First-principles data

| crystal | space group | theory | result |
|---|---|---|---|
| RbSrUO4 | I4mm | r2SCAN+U | unit-cell volume 250.5 Å³; number of formula units Z 2 |
| YbTe | Fm-3m | DFT-HSE06 | unit-cell volume 262.2 Å³; number of formula units Z 4 |
| Mg2NiGa | F-43m | DFT-r2SCAN | unit-cell volume 242.1 Å³; number of atoms in the cell 16; volume per atom 15.13 Å³ |
| HfTaSi2CGe3 | Cm | DFT-PBEsol | unit-cell volume 288.1 Å³; number of formula units Z 2; volume per atom 18.01 Å³ |
| LiGa2Al4SnAs7 | R3m | DFT-r2SCAN | unit-cell volume (hexagonal axes) 1054 Å³; number of formula units Z 3 |
| RbKLiAs | P2_1/m | MACE-MPA-0 (machine-learned potential) | unit-cell volume 261.7 Å³; number of formula units Z 2; volume per atom 32.72 Å³ |
| Sn2Te3 | P1 | DFT-PBEsol | unit-cell volume 305.9 Å³; number of formula units Z 2 |
| Na3Fe2SbO6 | C2/m | r2SCAN+U | unit-cell volume (24 atoms) 273.4 Å³ |